{"formula": "amorphous Si49Al26Ba25 oxide", "xc": "r2SCAN+rVV10", "remark": "a learned potential made the glass", "vibrational entropy at 300 K [k_B per atom]": 2.15, "zero-point energy [meV/atom]": 88.8}
{"formula": "amorphous aluminum boron silicon strontium oxide (B/(Al+B+Si+Sr) = 0.25, Si/(Al+B+Si+Sr) = 0.16, Sr/(Al+B+Si+Sr) = 0.05)", "xc": "r2SCAN+rVV10", "remark": "a learned potential made the glass", "vibrational entropy at 300 K [k_B per atom]": 1.66, "zero-point energy [meV/atom]": 102}
{"formula": "amorphous Ge14Se48Te38", "xc": "r2SCAN+rVV10", "remark": "a learned potential made the glass", "vibrational entropy at 300 K [k_B per atom]": 5.46, "zero-point energy [meV/atom]": 22.8}
{"formula": "amorphous Ge9Se83S8", "xc": "r2SCAN+rVV10", "remark": "a learned potential made the glass", "vibrational entropy at 300 K [k_B per atom]": 5.15, "zero-point energy [meV/atom]": 26.9}
{"formula": "amorphous Mo-B-Ti-W (40 at.% B, 10 at.% Ti and 6 at.% W, balance Mo)", "xc": "r2SCAN", "remark": "a learned potential made the glass", "vibrational entropy at 300 K [k_B per atom]": 2.61, "zero-point energy [meV/atom]": 61.3}
{"formula": "amorphous Si71H24B5 at 1.995 g/cm³", "xc": "r2SCAN+rVV10", "remark": "a learned potential made the glass; the alloy has partly unmixed", "vibrational entropy at 300 K [k_B per atom]": 2.04, "zero-point energy [meV/atom]": 97.5}
{"formula": "amorphous Si76H18C6 at 2.363 g/cm³", "xc": "r2SCAN+rVV10", "remark": "a learned potential made the glass; the alloy has partly unmixed", "vibrational entropy at 300 K [k_B per atom]": 2.07, "zero-point energy [meV/atom]": 99.1}
{"formula": "amorphous Lu₂O₃", "xc": "r2SCAN+rVV10", "remark": "a learned potential made the glass", "vibrational entropy at 300 K [k_B per atom]": 2.91, "zero-point energy [meV/atom]": 56.4}
{"formula": "amorphous Te-Sb-Se-Ge (30 at.% Sb, 19 at.% Se and 17 at.% Ge, balance Te)", "xc": "r2SCAN+rVV10", "remark": "a learned potential made the glass", "vibrational entropy at 300 K [k_B per atom]": 5.65, "zero-point energy [meV/atom]": 19.9}
{"formula": "amorphous B37Si32Y31 oxide", "xc": "r2SCAN+rVV10", "remark": "a learned potential made the glass", "vibrational entropy at 300 K [k_B per atom]": 1.86, "zero-point energy [meV/atom]": 100}
{"formula": "amorphous SiBaON (38.9 at.% Si, 2.9 at.% Ba, 13.4 at.% O and 44.8 at.% N)", "xc": "r2SCAN+rVV10", "remark": "a learned potential made the glass", "vibrational entropy at 300 K [k_B per atom]": 1.42, "zero-point energy [meV/atom]": 107}
{"formula": "amorphous Hf76La14Al10 oxide", "xc": "r2SCAN+rVV10", "remark": "a learned potential made the glass", "vibrational entropy at 300 K [k_B per atom]": 2.47, "zero-point energy [meV/atom]": 67.1}
{"formula": "amorphous IWO (In:W = 80:20)", "xc": "r2SCAN+rVV10", "remark": "a learned potential made the glass", "vibrational entropy at 300 K [k_B per atom]": 2.71, "zero-point energy [meV/atom]": 64.2}
{"formula": "amorphous Te-Ge-Se-S (27 at.% Ge, 27 at.% Se and 10 at.% S, balance Te)", "xc": "r2SCAN+rVV10", "remark": "a learned potential made the glass", "vibrational entropy at 300 K [k_B per atom]": 5.09, "zero-point energy [meV/atom]": 26.3}
{"formula": "amorphous AlBON (22.2 at.% Al, 20.5 at.% B, 43.5 at.% O and 13.7 at.% N)", "xc": "r2SCAN+rVV10", "remark": "a learned potential made the glass", "vibrational entropy at 300 K [k_B per atom]": 1.41, "zero-point energy [meV/atom]": 112}
{"formula": "amorphous B-N-C (35 at.% N and 14 at.% C, balance B, mass density 2.341 g cm⁻³)", "xc": "r2SCAN+rVV10", "remark": "a learned potential made the glass", "vibrational entropy at 300 K [k_B per atom]": 0.833, "zero-point energy [meV/atom]": 143}